At the DFT (r2SCAN) level, Rb3TlF6 (#139) shows a unit cell volume of 452.6 Å³ and a number of formula units Z of 2. At the r2SCAN+U level, RbLiNpCl6 (#163) shows a unit cell volume of 577.8 Å³, a number of atoms in the cell of 18 and a volume per atom of 32.10 Å³. At the revPBE0 level, antiperovskite Sr3SnO shows a unit-cell volume (5 atoms) of 139.1 Å³ and a volume per atom of 27.83 Å³. According to r2SCAN+U, Sr2FeInO5 (#36) has a unit-cell volume of 494.6 Å³ and a number of formula units Z of 4. At the DFT (LDA) level, ScAlO3 (P21/m) shows a unit cell volume of 115.1 Å³ and a number of formula units Z of 2. According to DFT (LDA), simple cubic Sn has a unit cell volume (1 atom) of 26.97 Å³. According to DFT (r2SCAN), Pt8Al (#139) has a volume of the unit cell of 270.5 Å³, a number of atoms in the cell of 18 and a volume per atom of 15.03 Å³. According to DFT (PBEsol), Au3Al2RhS6 (#12) has a conventional cell volume of 449.2 Å³ and a number of atoms in the cell of 24. According to r2SCAN+D3(BJ), PtV2Te6 (#12) has a unit-cell volume of 465.8 Å³ and a number of formula units Z of 2. At the DFT (PBE) level, BaIn4Si3 (#123) shows a unit-cell volume (Z = 1) of 211.2 Å³. At the DFT (PBEsol) level, Nb2FeNiSn2 (#122) shows a cell volume of 414.4 Å³, a number of atoms in the cell of 24 and a volume per atom of 17.27 Å³. At the PET-MAD-S 1.6+D3(BJ) (machine-learned potential) level, Ba2SrCaS4 (P2/m) shows a unit cell volume of 229.2 Å³ and a number of formula units Z of 1.